Q: What does r²SCAN+U give for CuMnO2 (C2/c)?
A: The calculated band gap is 0.84 eV.

Task: estimate the DFT (r2SCAN) result for MgAg (Pnma).
Answer: absorption of a small sphere in water (400 to 700 nm) 16 μm²/μm³ and absorption of a small sphere in water (700 to 1350 nm) 1.8 μm²/μm³

Q: What does optB88-vdW give for the (100) surface of Sr2As (I4/mmm) (9.5 Å film) (remark: doubtful: it includes the strain energy of another functional's geometry)?
A: The surface energy is 0.50 J/m².

Task: estimate the DFT (r2SCAN) result for YbTi2Al20 (Fd-3m).
Answer: interband ε2 (0.5 eV) 128, interband ε2 (0.75 eV) 131, interband ε2 (1 eV) 99, interband ε2 (1.25 eV) 68, interband ε2 (1.5 eV) 47 and interband ε2 (2 eV) 33

Task: estimate the r²SCAN shifted to the HSE06 gap result for Cs2Rb2RhO4 (C2/m).
Answer: calculated onset above band gap 0.08 eV, onset of direct absorption at 10 per μm 3.31 eV, direct absorption at 589 nm 0.00 per μm and efficiency of an ideal solar cell 0.5 μm thick by direct absorption 9.2 %

Task: estimate the r²SCAN+rVV10 with HSE06 band edges result for a KBr(100) [Fm-3m]/KO(010) [Cmce] stack.
Answer: valence offset (film less substrate) -2.12 eV and conduction offset (film less substrate) -0.845 eV

Q: What does DD-RSH-CAM give for substitutional Li on the Ca site in CaSi(BO3)2 (R-3) (remark: further charges may be stable)?
A: The transition level above valence band (0/-1) is 2.72 eV and the transition level below conduction band (0/-1) is 7.54 eV.

Q: What does r²SCAN+rVV10 shifted to the HSE06 gap give for TlPuSe4 (P4/nbm)?
A: The calculated onset above band gap is 0.18 eV, the onset of direct absorption at 10 per μm is 2.95 eV, the direct absorption at 589 nm is 7.3 per μm and the efficiency of an ideal solar cell 0.5 μm thick by direct absorption is 24.6 %.

Q: What does r²SCAN+rVV10 give for C14H10FNO2 (P-1)?
A: The electron effective mass is 2.30 electron masses.

Q: What does r²SCAN+rVV10 give for ScNiSb(110) [F-43m] deposited on InOF(101) [Fddd]?
A: The work of separation is 2.09 J/m², the shortest distance across is 1.97 Å and the interface dipole is -1.03 eV.

Q: What does DFT (r2SCAN) give for La3Sc2Ga3O12(211) (Ia-3d) (remark: may be polar)?
A: The surface energy is 1.57 J/m².

Task: estimate the hybrid DFT (HSE06) result for TlCaVF6 (Imma).
Answer: sizes of the largest moments within atomic spheres (V) 1.52 μB

Task: estimate the DFT (r2SCAN) result for Ga4NP2As (I-42m) (+5.4% shear strain between [110] and [001]) (remark: without LO-TO splitting).
Answer: highest zone-center phonon 556 cm⁻¹

Task: estimate the hybrid DFT (HSE06) result for Na2LiCeBr6 (P21/c).
Answer: sizes of the largest moments within atomic spheres (Ce) 0.99 μB

Q: What does r²SCAN+rVV10 give for Pa2N3Cl (C2/m)?
A: The rms displacement at 298 K (Cl, a) is 0.097 Å, the rms displacement at 298 K (Cl, b) is 0.104 Å and the rms displacement at 298 K (Cl, c) is 0.110 Å.

Q: What does r²SCAN+rVV10 shifted to the HSE06 gap give for K7O2Br3 (I4/mmm)?
A: The refractive index at long wavelengths is 1.62, the electronic permittivity is 2.64, the refractive index at 589 nm is 1.69, the birefringence at long wavelengths is 0.013, the birefringence at 589 nm is 0.004 and the onset of direct absorption at 1 per μm is 2.35 eV.

Q: What does EAM (force field) give for Co2AuCu (P4/mmm) (remark: doubtful: it relaxed to a cell whose proportions differ from the given one's by over 8%)?
A: The lowest optical phonon at the zone centre (negative if imaginary) is 124.6 cm⁻¹.

Task: estimate the hybrid DFT (HSE06) result for Cu5FeO4 (P-1).
Answer: calculated band gap 2.02 eV

Q: What does r²SCAN+rVV10 give for amorphous aluminum barium silicon oxynitride (Ba/(Al+Ba+Si) = 0.2, Si/(Al+Ba+Si) = 0.18, N/(N+O) = 0.34) (remark: a learned potential made the glass)?
A: The density is 3.742 g/cm³, the Young's modulus is 119 GPa, the mean coordination of the cations is 4.79, the mean bond length is 2.129 Å and the formation energy is -2.51 eV/atom.

Q: What does r²SCAN+U give for In3UBr6 (P21/c)?
A: The energy above hull is 27 meV/atom and the density is 4.75 g/cm³.

Q: What does DFT-PBEsol give for substitutional Al on the Fe site in WFe2Ni (P4/mmm) (1 in 16)?
A: The density of states within about 0.4 eV of the Fermi level is 0.867 states/eV per atom, the spin polarisation near the Fermi level is -10.64 %, the net spin moment of the cell is 6.069 μB and the largest spin moment on one atom is 0.994 μB.

Task: estimate the r²SCAN+rVV10 result for I4/mcm CuAl2(110) on Pnma BaCu2Se2(001).
Answer: shortest distance across 2.37 Å and interface dipole -0.60 eV

Task: estimate the PET-OMAD-S (machine-learned potential) result for Cu2InSeS2 (Cc).
Answer: shear modulus (Hill average) 18.38 GPa, Young's modulus (Hill average) 50.93 GPa, Poisson's ratio (Hill average) 0.385, longitudinal speed of sound in a polycrystal 4.338 km/s, transverse speed of sound in a polycrystal 1.873 km/s and elastic Debye temperature 230.8 K

Q: What does DFT (r2SCAN) give for Ni13Pd2 (P-1)?
A: The elastic constant (C45) is -2.6 GPa, the elastic constant (C46) is -10.4 GPa and the elastic constant (C56) is 11.3 GPa.